First-principles data

When K2CsP (Fm-3m) is calculated with WC (remark: doubtful), the harmonic average of the effective mass of holes over crystal directions is 0.844 m_e. We ran GLLB-SC on rock-salt CaS (Fm-3m) (-1.2% uniaxial strain along [001]) and found that its harmonic average of the effective mass of holes over crystal directions is 0.591 m_e.